First-principles data

According to r²SCAN, TaVNiPt (Pmmm) has an energy above the hull (EAH) of 71 meV/atom, a cohesive energy per atom of 6.18 eV per atom, a DOS at E<sub>F</sub> of 0.68 per eV per atom, an unenhanced Sommerfeld coefficient γ of 6.36 mJ/(mol K²), a calculated density of 14.42 g/cm³ and a formation energy with SOC of -0.445 eV per atom.
According to r²SCAN, tetragonal MgPd<sub>12</sub>Sc<sub>3</sub> (P4/mmm, #123) has an energy above the hull (EAH) of 3 meV/atom, a cohesive energy per atom of 4.70 eV per atom, a DOS at E<sub>F</sub> of 0.71 per eV per atom, an unenhanced Sommerfeld coefficient γ of 26.9 mJ/(mol K²) and a calculated density of 9.57 g/cm³.
At the r²SCAN+rVV10 level, monoclinic Ba<sub>2</sub>S<sub>4</sub>SrY (P2/m, #10) shows an energy above the hull (EAH) of 29 meV/atom, a cohesive energy per atom of 5.28 eV per atom, a DOS at E<sub>F</sub> of 0.23 per eV per atom, an unenhanced Sommerfeld coefficient γ of 4.40 mJ/(mol K²) and a calculated density of 4.37 g/cm³.
According to r²SCAN, bct erbium rhodium boride (ErRh4B4) has an energy above the hull (EAH) of 21 meV/atom, a DOS at E<sub>F</sub> of 0.52 per eV per atom, an unenhanced Sommerfeld coefficient γ of 11.07 mJ/(mol K²) and a calculated density of 9.98 g/cm³.
At the r²SCAN level, trigonal Al<sub>2</sub>Pd<sub>3</sub>PtY<sub>2</sub> (P3m1, #156) shows an energy above the hull (EAH) of 13 meV/atom, a cohesive energy per atom of 5.23 eV per atom, a DOS at E<sub>F</sub> of 0.53 per eV per atom, an unenhanced Sommerfeld coefficient γ of 9.92 mJ/(mol K²), a calculated density of 8.28 g/cm³ and a formation energy with SOC of -1.043 eV per atom.
At the r²SCAN level, cubic BaPdZn<sub>3</sub> (Pm-3m, #221) shows an energy above the hull (EAH) of 74 meV/atom, a cohesive energy per atom of 2.46 eV per atom, a DOS at E<sub>F</sub> of 0.37 per eV per atom, an unenhanced Sommerfeld coefficient γ of 4.30 mJ/(mol K²) and a calculated density of 6.24 g/cm³.
According to r²SCAN, Mg2Hf2Zr (I4/mmm) has an energy above the hull (EAH) of 49 meV/atom, a cohesive energy per atom of 4.33 eV per atom, a DOS at E<sub>F</sub> of 0.66 per eV per atom, an unenhanced Sommerfeld coefficient γ of 7.75 mJ/(mol K²), a calculated density of 7.39 g/cm³ and a formation energy with SOC of 0.036 eV per atom.
According to r²SCAN, orthorhombic AlIn<sub>2</sub>Sn<sub>3</sub>Y<sub>2</sub> (Pmmm, #47) has an energy above the hull (EAH) of 62 meV/atom, a cohesive energy per atom of 3.73 eV per atom, a DOS at E<sub>F</sub> of 0.42 per eV per atom, an unenhanced Sommerfeld coefficient γ of 7.92 mJ/(mol K²), a calculated density of 6.73 g/cm³ and a formation energy with SOC of -0.434 eV per atom.
At the r²SCAN level, tetragonal Ni<sub>14</sub>TaV (P4/mmm, #123) shows an energy above the hull (EAH) of 31 meV/atom, a cohesive energy per atom of 4.97 eV per atom, a DOS at E<sub>F</sub> of 0.84 per eV per atom, an unenhanced Sommerfeld coefficient γ of 31.8 mJ/(mol K²), a calculated density of 9.93 g/cm³ and a formation energy with SOC of -0.111 eV per atom.
According to r²SCAN, NiPd2Cu (P4/mmm) has an energy above the hull (EAH) of 43 meV/atom, a cohesive energy per atom of 4.21 eV per atom, a DOS at E<sub>F</sub> of 0.67 per eV per atom, an unenhanced Sommerfeld coefficient γ of 6.36 mJ/(mol K²) and a calculated density of 10.63 g/cm³.
At the r²SCAN level, monoclinic La<sub>3</sub>O<sub>3</sub>Sn (C2/m, #12) shows an energy above the hull (EAH) of 0.0 meV/atom, a cohesive energy per atom of 6.26 eV per atom, a DOS at E<sub>F</sub> of 0.15 per eV per atom, an unenhanced Sommerfeld coefficient γ of 2.38 mJ/(mol K²), a calculated density of 6.13 g/cm³ and a formation energy with SOC of -2.897 eV per atom.
According to r²SCAN, MgTi4 (Immm) has an energy above the hull (EAH) of 95 meV/atom, a cohesive energy per atom of 3.99 eV per atom, a DOS at E<sub>F</sub> of 0.76 per eV per atom, an unenhanced Sommerfeld coefficient γ of 9.00 mJ/(mol K²) and a calculated density of 3.89 g/cm³.
According to r²SCAN, hexagonal Se<sub>2</sub>SnTa (P6<sub>3</sub>/mmc, #194) has an energy above the hull (EAH) of 28 meV/atom, a cohesive energy per atom of 4.75 eV per atom, a DOS at E<sub>F</sub> of 0.30 per eV per atom, an unenhanced Sommerfeld coefficient γ of 2.80 mJ/(mol K²), a calculated density of 8.04 g/cm³ and a formation energy with SOC of -0.678 eV per atom.
At the r²SCAN level, tetragonal FSi<sub>3</sub>Sr<sub>5</sub> (I4/mcm, #140) shows an energy above the hull (EAH) of 7 meV/atom, a cohesive energy per atom of 3.76 eV per atom, a DOS at E<sub>F</sub> of 0.43 per eV per atom, an unenhanced Sommerfeld coefficient γ of 9.18 mJ/(mol K²) and a calculated density of 3.51 g/cm³.
At the r²SCAN level, Y2Pt3AgSi4 (P-4m2) shows an energy above the hull (EAH) of 17 meV/atom, a cohesive energy per atom of 5.67 eV per atom, a DOS at E<sub>F</sub> of 0.35 per eV per atom, an unenhanced Sommerfeld coefficient γ of 8.3 mJ/(mol K²), a calculated density of 9.36 g/cm³ and a formation energy with SOC of -0.984 eV per atom.
According to r²SCAN, HfRhCu (Cmcm) has an energy above the hull (EAH) of 34 meV/atom, a cohesive energy per atom of 5.83 eV per atom, a DOS at E<sub>F</sub> of 0.62 per eV per atom, an unenhanced Sommerfeld coefficient γ of 4.35 mJ/(mol K²), a calculated density of 12.08 g/cm³ and a formation energy with SOC of -0.603 eV per atom.